DFT results

HfTiGe (P4/nmm) by PBEsol+DMFT -> coefficient of the T-linear term in the electronic heat capacity 6.840 mJ/(mol K²)
PdO2F5 (P1) by PBEsol+DMFT -> coefficient of the T-linear term in the electronic heat capacity 37.128 mJ/(mol K²)
YScNi2Al (Imm2) by r²SCAN -> energy above the convex hull 20 meV/atom, cohesive energy of the solid 4.74 eV per atom, DOS at EF 0.59 per eV per atom, band value of the electronic specific heat coefficient 6.95 mJ/(mol K²), theoretical density 5.32 g/cm³
NiZrSnS3 (Cmcm) by r2SCAN+rVV10 -> energy above the convex hull 75 meV/atom, cohesive energy of the solid 4.99 eV per atom, DOS at EF 0.06 per eV per atom, band value of the electronic specific heat coefficient 0.90 mJ/(mol K²), theoretical density 5.19 g/cm³, formation energy with SOC -1.052 eV per atom